Simulation summary

formula & symmetry & theory & mean Bader basin volume V$_{Bader}$ of Tm [Å³] & mean Bader basin volume V$_{Bader}$ of Ni [Å³] & mean Bader basin volume V$_{Bader}$ of Cd [Å³] \\
\hline
TmNi4Cd & F-43m & DFT-r2SCAN & 13.6 & 13.1 & 16.6 \\